Calculated properties

Formula & Symmetry & Functional & Result \\
\hline
antiperovskite InLa$_{3}$O & - & r2SCAN meta-GGA & cell volume V 131.4 Å³; number of atoms in the cell 5 \\
CuPd$_{4}$YZn$_{2}$ & R$\bar{3}$m, No. 166 & r2SCAN meta-GGA & cell volume V (hexagonal axes) 380.9 Å³; number of atoms in the cell 24 \\
Pb3Si4C3 & R3m & DFT (PBEsol) & cell volume V (hexagonal axes, Z = 3) 575.5 Å³ \\
O$_{10}$Ta$_{3}$V & Pm, No. 6 & r²SCAN+D3(BJ) & cell volume V (14 atoms) 186.1 Å³ \\